{"formula": "tetragonal O4PbW", "xc": "PET-OMat-S (machine-learned potential)", "cell volume V (Z = 4) [Å³]": 378.2, "volume per atom [Å³]": 15.76}
{"formula": "Ge3Na3O14Si2Ta", "sg": "P1, No. 1", "xc": "r²SCAN", "cell volume V (Z = 1) [Å³]": 275.5, "volume per atom [Å³]": 11.98}
{"formula": "GeNi3Se4", "sg": "Fmm2, No. 42", "xc": "PBEsol", "cell volume V (Z = 4) [Å³]": 620.0}
{"formula": "Cd2HgSSe2", "sg": "P3m1, No. 156", "xc": "SevenNet-0 (machine-learned potential)", "cell volume V [Å³]": 173.8, "number of atoms in the cell": 6}
{"formula": "Be2Zn3S3Te2", "sg": "R3m", "xc": "HSE06", "cell volume V (hexagonal axes, Z = 3) [Å³]": 629.2}
{"formula": "NaZn13", "sg": "Fm-3c", "xc": "r²SCAN", "cell volume V [Å³]": 1756, "number of atoms in the cell": 112}
{"formula": "Ir2P2Pm", "sg": "P3121, No. 152", "xc": "r²SCAN", "cell volume V (15 atoms) [Å³]": 273.2}
{"formula": "CHfNbP", "sg": "P4/mmm, No. 123", "xc": "PET-OMat-S (machine-learned potential)", "cell volume V (Z = 1) [Å³]": 58.48, "volume per atom [Å³]": 14.62}
{"formula": "Mo3S8W", "sg": "Imm2, No. 44", "xc": "r²SCAN+D3(BJ)", "cell volume V (24 atoms) [Å³]": 429.3, "volume per atom [Å³]": 17.89}
{"formula": "C2Ge2Si3Ta", "sg": "P3m1, No. 156", "xc": "rev-vdW-DF2", "cell volume V (Z = 1) [Å³]": 120.5}
{"formula": "Ta2Co3Al", "sg": "Cmmm", "xc": "PBEsol", "cell volume V [Å³]": 155.6, "number of formula units Z": 2}
{"formula": "Ba4Br3Ga", "sg": "P2/c, No. 13", "xc": "r²SCAN+rVV10", "cell volume V [Å³]": 610.6, "number of formula units Z": 2}
{"formula": "MoW2", "sg": "Fmmm, No. 69", "xc": "LDA", "cell volume V (12 atoms) [Å³]": 184.5}
{"formula": "Ba3Hf2O9Zr", "sg": "P63/mmc, No. 194", "xc": "HSE06", "cell volume V (Z = 2) [Å³]": 457.2}
{"formula": "MoTa2", "sg": "C2/m, No. 12", "xc": "r²SCAN", "cell volume V [Å³]": 102.6, "number of atoms in the cell": 6}
{"formula": "BPt4Rh4", "sg": "I4/mmm, No. 139", "xc": "r²SCAN", "cell volume V [Å³]": 251.1, "number of atoms in the cell": 18}